Formula, Space group, Case, Functional, Remark, Result
La3Sc2S7, #12, -, r2SCAN meta-GGA, -, interband ε_2 at 0.5 eV 3.9; interband ε_2 at 0.75 eV 5.2; interband ε_2 at 1 eV 4.5; interband ε_2 at 1.25 eV 3.1; interband ε_2 at 1.5 eV 0.91; interband ε_2 at 2 eV 0.35
LaBi3Ni4O12, #1, -, r2SCAN+U, -, CBM effective mass 5.90 m_0
Ag(C4H4N2)(NO2), #15, hole transport, HSE06 with spin–orbit coupling, -, largest ratio of power factor to scattering time at 300 K 8.9 ×10¹⁰ W/(m K² s); largest ratio of power factor to scattering time at 600 K 13 ×10¹⁰ W/(m K² s); largest ratio of power factor to scattering time at 900 K 15 ×10¹⁰ W/(m K² s)
CdI2-type TiCl2, P-3m1, -, HSE06+D3, it relaxed far from the starting structure, μ_spin(Ti) 1.49 μ_B
ThNi2Si2, #139, -, r2SCAN meta-GGA, -, N(E_F) including spin-orbit coupling 0.51 per eV per atom
YGa2Bi, #123, -, r2SCAN meta-GGA, -, "CIELAB lightness L* 88; CIELAB red-green coordinate a* 0.00; b* (CIELAB color) 3; CIE 1976 a,b chroma 3"
NaTi4W18Bi4, #123, -, r2SCAN meta-GGA, -, computed energy band gap 0.00 eV
KPr(SO4)2, #2, "neutral missing O atom, Wyckoff position 2i (0.17, 0.88, 0.1), O-rich limit", r2SCAN meta-GGA, -, ΔE_f without atomic relaxation 3.43 eV; change in total magnetization ΔM (4f moments not counted) 0.0 μ_B
2H-MoTe2, P63/mmc, +3.6% shear strain between [11-20] and [0001], vdW-DF-cx, -, softest optical mode frequency at q = 0 (negative if unstable) 29.09 1/cm
Ca2Pb, Pnma, "(100) surface, 14.7 Å film", PET-OMat-S+D3(BJ) (machine-learned potential), -, γ_surf 0.77 J/m2
ordered Mg0.5Cd0.25Zn0.25O, #115, at 4 GPa, DFT (PBEsol), -, "softest optical mode frequency at q = 0 (negative if unstable) 72.07 1/cm; directionally averaged lattice thermal conductivity κ_L at 300 K 19.07 W/(m K); lattice thermal conductivity perpendicular to the c axis at 300 K 24.32 W/(m K); c-axis lattice thermal conductivity at 300 K 8.551 W/(m K); κ_l,avg (300 K, no isotope scattering) 20.16 W/(m K)"
MgAuZn2Se4, #121, under biaxial strain of -1.2% in the (001) plane, DFT (PBEsol), -, softest optical mode frequency at q = 0 (negative if unstable) 36.01 1/cm
ScCoIn, Pnma, -, r2SCAN meta-GGA, -, largest on-site spin moment (sphere-integrated) 1.39 μ_B; energy change from the most favourable altermagnetic order to the most favourable competing order -56 meV per magnetic atom
ordered Hg0.5Cd0.5S, #33, absolute temperature 300 K, r2SCAN+rVV10, -, lattice thermal conductivity 0.70 W/(m K); lattice thermal conductivity without isotope scattering 0.71 W/(m K); lattice thermal conductivity including grain-boundary scattering (100 nm grains) 0.60 W/(m K); phonon thermal diffusivity 0.46 mm²/s; isochoric heat capacity Cv 1.53 MJ/(m³ K); specific-heat-weighted anharmonic phonon linewidth in percent of frequency 4.9
RuSi2, #123, -, OFR2, -, average volume per atom 14.2 A^3/atom
IrPd3As8, #148, "Sb incorporated on the As sublattice (next to 1 As and 3 Pd), 1/16 substitution", HSE06 hybrid DFT, -, ΔE_sub 0.18 eV